According to HSE06, a substitutional fluorine impurity at the oxygen site in orthorhombic strontium lutetium oxide (SrLu2O4) (Pnma, no. 62) (4c lattice site at (0.48, 0.25, 0.28) in reduced coordinates) has a (+1/0) defect level above the top of the valence band of 5.27 eV and a (+1/0) defect level below the bottom of the conduction band of 0.03 eV.